## monoclinic BaN (C2/m, No. 12)
rev-vdW-DF2 results
cell volume V: 235.8 Å³
number of formula units Z: 4
volume per atom: 29.47 Å³

## SrPt3 (Pm-3m)
r2SCAN meta-GGA results
cell volume V: 73.12 Å³
number of formula units Z: 1